Simulation summary

DFT (r2SCAN) gives GeHfO4 [Pmmn] a computed minimum direct band gap of 1.772 eV.
hybrid DFT (HSE06) predicts that CuGa3Sb2Te2 [P-4m2] has a computed minimum direct band gap of 0.601 eV and a m_h* (harmonic average over directions) of 0.121 m_e.
hybrid DFT (HSE06) predicts that Sc3InGa2N6 [Pmmm] (on the lattice of Sc3InAl2N6) has a computed minimum direct band gap of 1.962 eV.
hybrid DFT (HSE06) gives Al4InP4Sb [R3m] (ε_biax = +1% in the (0001) plane) a computed minimum direct band gap of 1.399 eV, a m_h* (harmonic average over directions) of 0.285 m_e, an E(ε) − E(0) of 2.360 meV atom⁻¹ and an average in-plane stress (tensile positive) of 1.616 GPa.